tetragonal YVO₄ (P4/nbm, tetragonal) | r2SCAN shifted to the HSE06 gap | direct absorption onset at α = 1 μm⁻¹: 4.10 eV | theoretical onset–gap separation (E_onset − E_gap): 0.34 eV | direct absorption onset at α = 10 μm⁻¹: 4.57 eV | direct-transition absorption coefficient α(589 nm): 0.00 per μm | ideal PCE at 0.5 μm absorber thickness (direct transitions only): 0.0 %
monoclinic Na₃DyCl₆ (P2₁/c, monoclinic) | r2SCAN+rVV10 shifted to the HSE06 gap (remark: 4f levels left out) | direct absorption onset at α = 1 μm⁻¹: 6.87 eV | theoretical onset–gap separation (E_onset − E_gap): 0.11 eV | direct absorption onset at α = 10 μm⁻¹: 6.93 eV | direct-transition absorption coefficient α(589 nm): 0.00 per μm | ideal PCE at 0.5 μm absorber thickness (direct transitions only): 0.0 %
monoclinic Ca₂LaNbO₆ (Pc, monoclinic) | r2SCAN shifted to the HSE06 gap | direct absorption onset at α = 1 μm⁻¹: 5.35 eV | theoretical onset–gap separation (E_onset − E_gap): 0.25 eV | direct absorption onset at α = 10 μm⁻¹: 5.51 eV | direct-transition absorption coefficient α(589 nm): 0.00 per μm | ideal PCE at 0.5 μm absorber thickness (direct transitions only): 0.0 %
NaCaTaO4 (Cmcm) | r2SCAN shifted to the HSE06 gap | direct absorption onset at α = 1 μm⁻¹: 6.18 eV | theoretical onset–gap separation (E_onset − E_gap): 0.58 eV | direct absorption onset at α = 10 μm⁻¹: 7.20 eV | direct-transition absorption coefficient α(589 nm): 0.00 per μm | ideal PCE at 0.5 μm absorber thickness (direct transitions only): 0.0 %
monoclinic YVF₇ (P2₁/c, monoclinic) | r2SCAN+U shifted to the HSE06 gap | direct absorption onset at α = 1 μm⁻¹: 5.65 eV | theoretical onset–gap separation (E_onset − E_gap): 2.30 eV | direct absorption onset at α = 10 μm⁻¹: 5.79 eV | direct-transition absorption coefficient α(589 nm): 0.00 per μm | ideal PCE at 0.5 μm absorber thickness (direct transitions only): 0.6 %
C7H7Br (P21) | r2SCAN+rVV10 shifted to the HSE06 gap | direct absorption onset at α = 1 μm⁻¹: 4.62 eV | theoretical onset–gap separation (E_onset − E_gap): 0.30 eV | direct absorption onset at α = 10 μm⁻¹: 4.63 eV | direct-transition absorption coefficient α(589 nm): 0.00 per μm | ideal PCE at 0.5 μm absorber thickness (direct transitions only): 0.0 %
tetragonal BiGaAlSe₄ (P4/nnc, tetragonal) | r2SCAN+rVV10 shifted to the HSE06 gap | direct absorption onset at α = 1 μm⁻¹: 3.01 eV | theoretical onset–gap separation (E_onset − E_gap): 0.11 eV | direct absorption onset at α = 10 μm⁻¹: 3.11 eV | direct-transition absorption coefficient α(589 nm): 0.00 per μm | ideal PCE at 0.5 μm absorber thickness (direct transitions only): 4.6 %
TlPb2BrF4 (P4/mmm) | r2SCAN shifted to the HSE06 gap | direct absorption onset at α = 1 μm⁻¹: 3.96 eV | theoretical onset–gap separation (E_onset − E_gap): 0.15 eV | direct absorption onset at α = 10 μm⁻¹: 4.86 eV | direct-transition absorption coefficient α(589 nm): 0.00 per μm | ideal PCE at 0.5 μm absorber thickness (direct transitions only): 0.1 %
Sr5OSe4 (I4) | r2SCAN+rVV10 shifted to the HSE06 gap | direct absorption onset at α = 1 μm⁻¹: 3.70 eV | theoretical onset–gap separation (E_onset − E_gap): 0.40 eV | direct absorption onset at α = 10 μm⁻¹: 3.92 eV | direct-transition absorption coefficient α(589 nm): 0.00 per μm | ideal PCE at 0.5 μm absorber thickness (direct transitions only): 0.6 %
monoclinic BaAlUO₅ (C2/c, monoclinic) | r2SCAN+U shifted to the HSE06 gap | direct absorption onset at α = 1 μm⁻¹: 5.27 eV | theoretical onset–gap separation (E_onset − E_gap): 1.30 eV | direct absorption onset at α = 10 μm⁻¹: 5.51 eV | direct-transition absorption coefficient α(589 nm): 0.00 per μm | ideal PCE at 0.5 μm absorber thickness (direct transitions only): 0.0 %
monoclinic CuZnAuF₆ (C2/c, monoclinic) | r2SCAN shifted to the HSE06 gap | direct absorption onset at α = 1 μm⁻¹: 2.92 eV | theoretical onset–gap separation (E_onset − E_gap): 0.01 eV | direct absorption onset at α = 10 μm⁻¹: 2.97 eV | direct-transition absorption coefficient α(589 nm): 0.00 per μm | ideal PCE at 0.5 μm absorber thickness (direct transitions only): 5.3 %
orthorhombic Li(NH₃)I (Cmc2₁, orthorhombic) | r2SCAN+rVV10 shifted to the HSE06 gap | direct absorption onset at α = 1 μm⁻¹: 5.31 eV | theoretical onset–gap separation (E_onset − E_gap): 0.06 eV | direct absorption onset at α = 10 μm⁻¹: 5.99 eV | direct-transition absorption coefficient α(589 nm): 0.00 per μm | ideal PCE at 0.5 μm absorber thickness (direct transitions only): 0.0 %
Rb3Ca2Br2Cl5 (I4/mmm) | r2SCAN+rVV10 shifted to the HSE06 gap | direct absorption onset at α = 1 μm⁻¹: 5.96 eV | theoretical onset–gap separation (E_onset − E_gap): 0.07 eV | direct absorption onset at α = 10 μm⁻¹: 6.69 eV | direct-transition absorption coefficient α(589 nm): 0.00 per μm | ideal PCE at 0.5 μm absorber thickness (direct transitions only): 0.0 %
triclinic C₃₀H₂₆F₈S₂ (P1̄, triclinic) | r2SCAN+rVV10 shifted to the HSE06 gap | direct absorption onset at α = 1 μm⁻¹: 3.16 eV | theoretical onset–gap separation (E_onset − E_gap): 0.35 eV | direct absorption onset at α = 10 μm⁻¹: 3.18 eV | direct-transition absorption coefficient α(589 nm): 0.00 per μm | ideal PCE at 0.5 μm absorber thickness (direct transitions only): 2.1 %
KSrCoBr5 (C2/c) | r2SCAN+U+rVV10 shifted to the HSE06 gap | direct absorption onset at α = 1 μm⁻¹: 4.38 eV | theoretical onset–gap separation (E_onset − E_gap): 0.07 eV | direct absorption onset at α = 10 μm⁻¹: 4.59 eV | direct-transition absorption coefficient α(589 nm): 0.00 per μm | ideal PCE at 0.5 μm absorber thickness (direct transitions only): 0.0 %
trigonal CsU(AsO₄)₂ (P3̄m1, trigonal) | r2SCAN+U shifted to the HSE06 gap | direct absorption onset at α = 1 μm⁻¹: 4.52 eV | theoretical onset–gap separation (E_onset − E_gap): 0.59 eV | direct absorption onset at α = 10 μm⁻¹: 4.82 eV | direct-transition absorption coefficient α(589 nm): 0.00 per μm | ideal PCE at 0.5 μm absorber thickness (direct transitions only): 0.0 %
monoclinic NpP₂O₆F₂ (C2/m, monoclinic) | r2SCAN+rVV10 shifted to the HSE06 gap | direct absorption onset at α = 1 μm⁻¹: 3.86 eV | theoretical onset–gap separation (E_onset − E_gap): 0.20 eV | direct absorption onset at α = 10 μm⁻¹: 5.57 eV | direct-transition absorption coefficient α(589 nm): 0.00 per μm | ideal PCE at 0.5 μm absorber thickness (direct transitions only): 0.1 %
CaThSi2O7 (C2) | r2SCAN shifted to the HSE06 gap | direct absorption onset at α = 1 μm⁻¹: 6.91 eV | theoretical onset–gap separation (E_onset − E_gap): 0.56 eV | direct absorption onset at α = 10 μm⁻¹: 7.42 eV | direct-transition absorption coefficient α(589 nm): 0.00 per μm | ideal PCE at 0.5 μm absorber thickness (direct transitions only): 0.0 %
monoclinic ScNpCl₆ (C2/m, monoclinic) | r2SCAN+rVV10 shifted to the HSE06 gap | direct absorption onset at α = 1 μm⁻¹: 3.08 eV | theoretical onset–gap separation (E_onset − E_gap): 0.15 eV | direct absorption onset at α = 10 μm⁻¹: 3.25 eV | direct-transition absorption coefficient α(589 nm): 0.00 per μm | ideal PCE at 0.5 μm absorber thickness (direct transitions only): 3.7 %
RbTl2CdCl5 (Immm) | r2SCAN+rVV10 shifted to the HSE06 gap | direct absorption onset at α = 1 μm⁻¹: 4.19 eV | theoretical onset–gap separation (E_onset − E_gap): 0.14 eV | direct absorption onset at α = 10 μm⁻¹: 5.03 eV | direct-transition absorption coefficient α(589 nm): 0.00 per μm | ideal PCE at 0.5 μm absorber thickness (direct transitions only): 0.0 %
orthorhombic Bi₃SbO₇ (C222₁, orthorhombic) | r2SCAN shifted to the HSE06 gap+SOC | direct absorption onset at α = 1 μm⁻¹: 3.01 eV | theoretical onset–gap separation (E_onset − E_gap): 0.24 eV | direct absorption onset at α = 10 μm⁻¹: 3.53 eV | direct-transition absorption coefficient α(589 nm): 0.00 per μm | ideal PCE at 0.5 μm absorber thickness (direct transitions only): 4.4 %
MgInVO4 (P41) | r2SCAN+U shifted to the HSE06 gap | direct absorption onset at α = 1 μm⁻¹: 3.07 eV | theoretical onset–gap separation (E_onset − E_gap): 0.11 eV | direct absorption onset at α = 10 μm⁻¹: 3.14 eV | direct-transition absorption coefficient α(589 nm): 0.00 per μm | ideal PCE at 0.5 μm absorber thickness (direct transitions only): 3.1 %
triclinic C₁₁H₇Co₂N₃O₇ (P1̄, triclinic) | r2SCAN+rVV10 shifted to the HSE06 gap | direct absorption onset at α = 1 μm⁻¹: 3.91 eV | theoretical onset–gap separation (E_onset − E_gap): 0.13 eV | direct absorption onset at α = 10 μm⁻¹: 4.85 eV | direct-transition absorption coefficient α(589 nm): 0.00 per μm | ideal PCE at 0.5 μm absorber thickness (direct transitions only): 0.1 %
triclinic C₁₄H₁₆N₁₀O₈S₂ (P1̄, triclinic) | r2SCAN+rVV10 shifted to the HSE06 gap | direct absorption onset at α = 1 μm⁻¹: 3.30 eV | theoretical onset–gap separation (E_onset − E_gap): 0.18 eV | direct absorption onset at α = 10 μm⁻¹: 3.62 eV | direct-transition absorption coefficient α(589 nm): 0.00 per μm | ideal PCE at 0.5 μm absorber thickness (direct transitions only): 2.1 %
monoclinic Na₂LiGaF₆ (P2₁/c, monoclinic) | r2SCAN shifted to the HSE06 gap | direct absorption onset at α = 1 μm⁻¹: 9.15 eV | theoretical onset–gap separation (E_onset − E_gap): 0.18 eV | direct absorption onset at α = 10 μm⁻¹: 9.39 eV | direct-transition absorption coefficient α(589 nm): 0.00 per μm | ideal PCE at 0.5 μm absorber thickness (direct transitions only): 0.0 %
triclinic PbVF₇ (P1̄, triclinic) | r2SCAN+rVV10 shifted to the HSE06 gap | direct absorption onset at α = 1 μm⁻¹: 3.19 eV | theoretical onset–gap separation (E_onset − E_gap): 0.06 eV | direct absorption onset at α = 10 μm⁻¹: 3.31 eV | direct-transition absorption coefficient α(589 nm): 0.00 per μm | ideal PCE at 0.5 μm absorber thickness (direct transitions only): 2.8 %
monoclinic C₆H₈N₂OS (P2₁/c, monoclinic) | r2SCAN+rVV10 shifted to the HSE06 gap | direct absorption onset at α = 1 μm⁻¹: 4.51 eV | theoretical onset–gap separation (E_onset − E_gap): 0.10 eV | direct absorption onset at α = 10 μm⁻¹: 4.60 eV | direct-transition absorption coefficient α(589 nm): 0.00 per μm | ideal PCE at 0.5 μm absorber thickness (direct transitions only): 0.0 %
rhombohedral TlBaSCl (R3m, rhombohedral) | r2SCAN+rVV10 shifted to the HSE06 gap | direct absorption onset at α = 1 μm⁻¹: 3.69 eV | theoretical onset–gap separation (E_onset − E_gap): 0.24 eV | direct absorption onset at α = 10 μm⁻¹: 4.00 eV | direct-transition absorption coefficient α(589 nm): 0.00 per μm | ideal PCE at 0.5 μm absorber thickness (direct transitions only): 0.8 %
triclinic CrW₂TeO₁₂ (P1, triclinic) | r2SCAN shifted to the HSE06 gap | direct absorption onset at α = 1 μm⁻¹: 3.29 eV | theoretical onset–gap separation (E_onset − E_gap): 0.20 eV | direct absorption onset at α = 10 μm⁻¹: 3.50 eV | direct-transition absorption coefficient α(589 nm): 0.00 per μm | ideal PCE at 0.5 μm absorber thickness (direct transitions only): 2.2 %
La2Te5O13 (P-1) | r2SCAN+rVV10 shifted to the HSE06 gap | direct absorption onset at α = 1 μm⁻¹: 4.38 eV | theoretical onset–gap separation (E_onset − E_gap): 0.02 eV | direct absorption onset at α = 10 μm⁻¹: 4.65 eV | direct-transition absorption coefficient α(589 nm): 0.00 per μm | ideal PCE at 0.5 μm absorber thickness (direct transitions only): 0.0 %
Rb2PuCl5 (Pnma) | r2SCAN+rVV10 shifted to the HSE06 gap | direct absorption onset at α = 1 μm⁻¹: 3.55 eV | theoretical onset–gap separation (E_onset − E_gap): 0.07 eV | direct absorption onset at α = 10 μm⁻¹: 6.13 eV | direct-transition absorption coefficient α(589 nm): 0.00 per μm | ideal PCE at 0.5 μm absorber thickness (direct transitions only): 0.9 %
hexagonal BCl₃ (P6₃/m, hexagonal) | r2SCAN+rVV10 shifted to the HSE06 gap | direct absorption onset at α = 1 μm⁻¹: 6.31 eV | theoretical onset–gap separation (E_onset − E_gap): 0.41 eV | direct absorption onset at α = 10 μm⁻¹: 6.74 eV | direct-transition absorption coefficient α(589 nm): 0.00 per μm | ideal PCE at 0.5 μm absorber thickness (direct transitions only): 0.0 %